Simulation summary

Y6C2O (C2/m); r²SCAN+rVV10; M_tot (monolayer): 3.34 μB per formula unit; monolayer thickness t (top to bottom atomic plane): 2.84 angstrom; monolayer strain on release from the crystal: -1.1 %; basal spacing of the crystal: 5.95 angstrom; minimum interatomic separation between neighbouring layers: 3.81 angstrom
tetragonal Sr2CaMg2 (P4/mbm); r2SCAN; real permittivity ε′ at 633 nm: -9.5; imaginary part of the dielectric function at 633 nm: 3.3
orthorhombic IrPTe (Pmn2_1); r²SCAN shifted to the HSE06 gap; theoretical onset–gap separation (E_onset − E_gap): 0.94 eV; photon energy hν at the 10 per micron onset of direct absorption: 2.19 eV; direct absorption coefficient at 589 nm: 6.5 per μm; limiting efficiency of a 0.5-micrometre-thick solar cell based on the direct absorption spectrum: 10.1 %
monoclinic Li7Co3Mn2O12 (C2/m); r²SCAN+U shifted to the HSE06 gap; photon energy hν at the 1 per micron onset of direct absorption: 3.75 eV; theoretical onset–gap separation (E_onset − E_gap): 0.17 eV; photon energy hν at the 10 per micron onset of direct absorption: 4.35 eV; direct absorption coefficient at 589 nm: 0.00 per μm; limiting efficiency of a 0.5-micrometre-thick solar cell based on the direct absorption spectrum: 0.3 %